Formula & Space group & Case & Method & Remark & Phonon-limited resistivity at 300 K [μΩ cm] & experiment \\
\hline
φ-AgIn$_{2}$ & No. 140 & - & PBEsol & - & 10.3 & - \\
LiPd$_{4}$InGe & No. 123 & - & r2SCAN & - & 7.2 & - \\
Y$_{3}$InBr$_{3}$ & No. 221 & - & r2SCAN & - & 38.2 & - \\
MoP & P-6m2 & at 4 GPa & PBEsol & - & 9.6 & - \\
antiperovskite Ca$_{3}$GeN & - & - & PBEsol & - & 69.2 & - \\
ordered PtCd$_{0.5}$Zn$_{0.5}$ & No. 47 & - & PBEsol & - & 3.7 & - \\
fluorite-type PtAl2 & Fm-3m & - & PBEsol & doubtful & 6.8 & - \\
MoNiP$_{2}$ & No. 194 & - & PBEsol & - & 20.6 & - \\
Rh$_{2}$CdIn & No. 225 & - & PBEsol & - & 3.6 & - \\
AlB2-type scandium diboride & - & +3% shear strain between [11-20] and [0001] & r2SCAN & - & 8.9 & unstrained ScB2 (P6/mmm): resistivity 55 μΩ cm \\
TaMoN & No. 156 & - & r2SCAN & doubtful & 61.8 & - \\
alpha-calcium metal & - & - & PBEsol & - & 9.6 & resistivity 3.43 μΩ cm (fcc) \\